{"compound": "kagome-staircase Ni3V2O8", "method": "DFT-r2SCAN", "isotropic shear modulus [GPa]": 71.7, "isotropic Young's modulus [GPa]": 185, "isotropic Poisson's ratio": 0.289, "elastic constant C11 [GPa]": 233, "elastic constant C12 [GPa]": 98.0, "elastic constant C13 [GPa]": 96.0}
{"compound": "Sr2NiNbO6", "space_group": "C2/m, no. 12", "method": "r²SCAN+U", "log moment slope with log volume": 2.13}